{"formula": "Sr3NBi", "sg": "Pm-3m", "xc": "WC", "cell volume V [Å³]": 138.9, "number of atoms in the cell": 5}
{"formula": "hexagonal Th5Sb3", "sg": "No. 193", "xc": "r²SCAN", "cell volume V (Z = 2) [Å³]": 493.0}
{"formula": "trigonal TaZrN", "sg": "No. 157", "xc": "r²SCAN", "cell volume V (9 atoms) [Å³]": 130.6, "volume per atom [Å³]": 14.51}
{"formula": "HgGeH6", "sg": "Fm-3m", "xc": "PBEsol", "cell volume V [Å³]": 383.1, "number of formula units Z": 4, "volume per atom [Å³]": 11.97}
{"formula": "tetragonal Pt2PdCu3", "sg": "No. 123", "xc": "EAM (force field)", "remark": "doubtful: it relaxed to a cell whose proportions differ from the given one's by over 8%", "cell volume V [Å³]": 77.74, "number of formula units Z": 1, "volume per atom [Å³]": 12.96}
{"formula": "orthorhombic CdGePBi", "sg": "No. 24", "xc": "PET-OMat-S+D3(BJ) (machine-learned potential)", "cell volume V (Z = 4) [Å³]": 443.4}
{"formula": "monoclinic CsFeGeO4", "sg": "No. 5", "xc": "r²SCAN", "cell volume V (28 atoms) [Å³]": 510.7}
{"formula": "hexagonal Nb2CuC", "sg": "No. 194", "xc": "r2SCAN+rVV10", "cell volume V [Å³]": 110.8, "number of atoms in the cell": 8}